Calculated properties

Within r²SCAN, BaCoOS (#63) is found to have a formation energy from the elements of -1.81 eV/atom.
Within r²SCAN, NiPd2B (Pmma) is found to have a formation energy from the elements of -0.16 eV/atom.
Nb₂VRh (#131) was studied in r²SCAN, where its formation energy from the elements equals -0.27 eV/atom.
Within GGA-PBEsol, LaScAl₂O₆ (#44) is found to have a formation energy from the elements of -3.35 eV/atom.
Within MACE-MPA-0 (machine-learned potential), C12H8AuN5O3 (C2) (remark: doubtful: it includes the strain energy of another functional's geometry) is found to have a formation energy from the elements of -0.07 eV/atom.
ordered Hf₁.₅Ti₀.₅Zn (#99) was studied in r²SCAN, where its formation energy from the elements equals -0.19 eV/atom.
Ag2HgSiO4 (I-4) was studied in HSE, where its formation energy from the elements equals -1.11 eV/atom.
C₁₈H₃₂Cl₂N₂O₄ (#2) was studied in r2SCAN+rVV10, where its formation energy from the elements equals -0.28 eV/atom.
Within r²SCAN, Nb2Ru5GeB2 (P4/mbm) is found to have a formation energy from the elements of -0.56 eV/atom.
Within r²SCAN, GaIn₃N₃As (#156) is found to have a formation energy from the elements of -0.05 eV/atom.
Ti₄Au₃Zn₂ (#12) was studied in r²SCAN, where its formation energy from the elements equals -0.32 eV/atom.
Within r²SCAN, LuRhIn (#62) is found to have a formation energy from the elements of -0.81 eV/atom.
SnGe₄Si (#44) was studied in DFT-LDA, where its formation energy from the elements equals 0.06 eV/atom.
Within r²SCAN, Cu2MgCl4 (Ama2) (remark: doubtful: it includes the strain energy of another functional's geometry) is found to have a formation energy from the elements of -1.17 eV/atom.
Within r2SCAN+rVV10, NpOCl₃ (#136) is found to have a formation energy from the elements of -2.24 eV/atom.
Within HSE, TaNi6As (P4/mmm) (remark: doubtful: it includes the strain energy of another functional's geometry) is found to have a formation energy from the elements of -0.22 eV/atom.
Li₄Sr₃Ge₂N₆ (#12) was studied in r²SCAN, where its formation energy from the elements equals -0.73 eV/atom.
LaCl₂I (#11) was studied in HSE, where its formation energy from the elements equals -2.37 eV/atom.
Nb₂PtGa (#11) was studied in r²SCAN, where its formation energy from the elements equals -0.52 eV/atom.
BaGaIO₆ (#149) was studied in r²SCAN, where its formation energy from the elements equals -1.60 eV/atom.
WNiRu (#40) was studied in r²SCAN, where its formation energy from the elements equals 0.01 eV/atom.
ScHfP2 (R-3m) was studied in LAK, where its formation energy from the elements equals -1.48 eV/atom.
Within PET-OMAD-S (machine-learned potential), Ag2CuTaTe4 (P-42m) is found to have a formation energy from the elements of -0.17 eV/atom.
Within DFT-LDA, AgNiAl₂ (#51) (remark: doubtful: it includes the strain energy of another functional's geometry) is found to have a formation energy from the elements of -0.37 eV/atom.